Calculated properties

At the MACE-MPA-0 (machine-learned potential) level, Lu6In2O (space group Fm-3m) shows a unit cell volume (Z = 4) of 850.7 Å³.
At the r²SCAN+D3(BJ) level, monoclinic BiSbTe₃ (space group P2₁/m) shows a volume of the conventional unit cell (Z = 2) of 339.6 Å³.
According to DFT-HSE06, MnI2 (space group Pnnm) has a unit-cell volume (Z = 2) of 205.6 Å³ and a volume per atom of 34.26 Å³.
According to DFT-PBEsol, tetragonal Y₂HoO₄I (space group P4/mmm) has a volume of the unit cell (8 atoms) of 139.5 Å³.
At the DFT-r2SCAN level, RbLiSc2O4 (space group R-3m) shows a volume of the conventional unit cell (hexagonal axes, 24 atoms) of 295.7 Å³ and a volume per atom of 12.32 Å³.
At the BEEF-vdW level, orthorhombic CdYCsSe₃ (space group Cmcm) shows a cell volume of 802.6 Å³ and a number of formula units Z of 4.
According to HSEsol, ε-CoSi has a volume of the conventional unit cell (8 atoms) of 81.36 Å³.
According to PET-MAD-S 1.6 (machine-learned potential), tetragonal BiCl₂F (space group P4/mmm) has a conventional cell volume of 132.1 Å³ and a number of atoms in the cell of 4.
According to DFT-r2SCAN, hexagonal VBiO₄ (space group P6₂22) has a conventional cell volume (Z = 3) of 305.1 Å³.
At the HSE03 level, tetragonal ZnPt₂Rh (space group I4̄m2) shows a volume of the conventional unit cell (8 atoms) of 115.4 Å³ and a volume per atom of 14.43 Å³.
According to DFT-r2SCAN, tetragonal Bi₂TlNa (space group P4/mmm) has a unit-cell volume (4 atoms) of 120.0 Å³ and a volume per atom of 30.00 Å³.
According to DFT-r2SCAN, rhombohedral Os₅Mo₂Th₃ (space group R3̄m) has a unit cell volume (hexagonal axes) of 1725 Å³ and a number of atoms in the cell of 90.
At the r²SCAN+rVV10 level, tetragonal Sn₅Zn₂As₈ (space group P4̄2m) shows a cell volume of 392.7 Å³ and a number of formula units Z of 1.
According to DFT (LDA), cubic Al₂CoRu (space group Fm3̄m) has a unit cell volume of 192.1 Å³ and a number of formula units Z of 4.
At the DFT-r2SCAN level, rhombohedral Zn₃RuY₂ (space group R3̄m) shows a volume of the conventional unit cell (hexagonal axes, 18 atoms) of 326.3 Å³ and a volume per atom of 18.13 Å³.
At the r²SCAN+rVV10 level, trigonal Mg₂KCs₃I₈ (space group P3̄m1) shows a volume of the unit cell of 677.7 Å³ and a number of atoms in the cell of 14.
According to PET-MAD-S 1.6 (machine-learned potential), tetragonal Ir₃Ca₂As₄ (space group P4mm) has a unit-cell volume (9 atoms) of 171.4 Å³.
At the vdW-DF-cx level, trigonal TiHf₂S₆ (space group P3̄m1) shows a unit cell volume (Z = 1) of 185.7 Å³.
At the r²SCAN+D3(BJ) level, orthorhombic InS (space group Pnnm) shows a volume of the unit cell of 190.3 Å³ and a number of atoms in the cell of 8.
According to DFT-PBEsol, cubic GaV₄O₈ (space group F4̄3m) has a unit cell volume (52 atoms) of 516.0 Å³.
According to OFR2, cubic PtRuSc₂ (space group Fm3̄m) has a cell volume V (Z = 4) of 265.5 Å³.
At the GFN1-xTB (tight binding) level, monoclinic Al₆P₅As (space group Cm) shows a cell volume (Z = 2) of 547.5 Å³.
According to DFT-HSE06, triclinic CaAsP₂ (space group P1̄) has a unit-cell volume of 169.7 Å³ and a number of formula units Z of 2.
At the r²SCAN+SOC level, rhombohedral Al₂In₃P₂Sb₃ (space group R3m) shows a cell volume V (hexagonal axes) of 868.1 Å³ and a number of formula units Z of 3.
At the PET-MAD-S 1.6 (machine-learned potential) level, cubic Sn (space group Fm3̄m) shows a volume of the conventional unit cell (4 atoms) of 108.7 Å³.
According to DFT-HSE06, monoclinic Pb₁₀Ca₃Sr₃ (space group C2) has a unit-cell volume (32 atoms) of 1036 Å³.
At the HISS level, tetragonal TiZrGe (space group P4/nmm) shows a unit cell volume of 107.5 Å³ and a number of formula units Z of 2.
At the DFT (LDA) level, antifluorite SnMg₂ (space group Fm3̄m) shows a unit cell volume of 295.4 Å³, a number of atoms in the cell of 12 and a volume per atom of 24.62 Å³.
At the rev-vdW-DF2 level, hexagonal AlNiSc (space group P6̄2m) shows a conventional cell volume (Z = 3) of 141.6 Å³ and a volume per atom of 15.74 Å³.
According to DFT-PBEsol, tetragonal AgCdCa₂ (space group P4/mmm) has a unit-cell volume (4 atoms) of 101.8 Å³.
According to DFT-PBEsol, orthorhombic Ga₃InAs₂Sb₂ (space group Amm2) has a unit cell volume of 431.6 Å³ and a number of formula units Z of 2.
According to DFT-PBEsol, orthorhombic In₂BN₂P (space group Imm2) has a unit cell volume of 169.3 Å³ and a number of formula units Z of 2.